First-principles data

[DFT (r2SCAN)] Ba2Ca6Rh (space group Fm-3m): states at the Fermi level per eV per atom of its element (Ba 5d) = 1.66, states at the Fermi level per eV per atom of its element (Ca 3d) = 0.60, states at the Fermi level per eV per atom of its element (Rh 4d) = 0.090
[DFT (r2SCAN)] tetragonal ZrNiPt2 (space group No. 139): states at the Fermi level per eV per atom of its element (Zr 4d) = 0.33, states at the Fermi level per eV per atom of its element (Ni 3d) = 0.61, states at the Fermi level per eV per atom of its element (Pt 5d) = 0.26
[DFT (r2SCAN)] Mg10Ir19B16 (space group I-43m): states at the Fermi level per eV per atom of its element (Ir 5d) = 0.31, states at the Fermi level per eV per atom of its element (B 2p) = 0.17
[DFT (r2SCAN)] triclinic V6Ga2Al (space group No. 2): states at the Fermi level per eV per atom of its element (V 3d) = 0.97, states at the Fermi level per eV per atom of its element (Ga 4s) = 0.019, states at the Fermi level per eV per atom of its element (Ga 4p) = 0.15, states at the Fermi level per eV per atom of its element (Al 3p) = 0.094
[DFT (r2SCAN)] tetragonal U2CuSb4 (space group No. 115): states at the Fermi level per eV per atom of its element (U 6d) = 0.26, states at the Fermi level per eV per atom of its element (U 5f) = 1.10, states at the Fermi level per eV per atom of its element (Cu 3d) = 0.10, states at the Fermi level per eV per atom of its element (Sb 5s) = 0.016, states at the Fermi level per eV per atom of its element (Sb 5p) = 0.24
[DFT (r2SCAN)] tetragonal Ni6GaGe (space group No. 123): states at the Fermi level per eV per atom of its element (Ni 3d) = 0.79, states at the Fermi level per eV per atom of its element (Ga 4s) = 0.067, states at the Fermi level per eV per atom of its element (Ga 4p) = 0.058, states at the Fermi level per eV per atom of its element (Ge 4s) = 0.011, states at the Fermi level per eV per atom of its element (Ge 4p) = 0.084
[DFT (r2SCAN)] SrIn6Sn2 (space group P-3m1): states at the Fermi level per eV per atom of its element (Sr 4d) = 0.26, states at the Fermi level per eV per atom of its element (In 5s) = 0.095, states at the Fermi level per eV per atom of its element (In 5p) = 0.25, states at the Fermi level per eV per atom of its element (Sn 5s) = 0.066, states at the Fermi level per eV per atom of its element (Sn 5p) = 0.30
[DFT (r2SCAN)] cubic CaYPtCu (space group No. 216): states at the Fermi level per eV per atom of its element (Ca 3d) = 0.40, states at the Fermi level per eV per atom of its element (Y 4d) = 0.94, states at the Fermi level per eV per atom of its element (Pt 5d) = 0.16, states at the Fermi level per eV per atom of its element (Cu 3d) = 0.089
[DFT (r2SCAN)] tetragonal Rh3CuIn2 (space group No. 123): states at the Fermi level per eV per atom of its element (Rh 4d) = 0.73, states at the Fermi level per eV per atom of its element (Cu 3d) = 0.37, states at the Fermi level per eV per atom of its element (In 5s) = 0.012, states at the Fermi level per eV per atom of its element (In 5p) = 0.11
[r²SCAN+rVV10] monoclinic Sr3CaNi2 (space group No. 12): states at the Fermi level per eV per atom of its element (Sr 4d) = 0.46, states at the Fermi level per eV per atom of its element (Ca 3d) = 0.28, states at the Fermi level per eV per atom of its element (Ni 3d) = 0.38
[DFT (r2SCAN)] orthorhombic SrAu10Zn2 (space group No. 69): states at the Fermi level per eV per atom of its element (Sr 4d) = 0.32, states at the Fermi level per eV per atom of its element (Au 5d) = 0.071, states at the Fermi level per eV per atom of its element (Zn 3d) = 0.009
[DFT (r2SCAN)] tetragonal Fe2RhPt4Cu (space group No. 99): states at the Fermi level per eV per atom of its element (Fe 3d) = 0.70, states at the Fermi level per eV per atom of its element (Rh 4d) = 0.85, states at the Fermi level per eV per atom of its element (Pt 5d) = 0.34, states at the Fermi level per eV per atom of its element (Cu 3d) = 0.19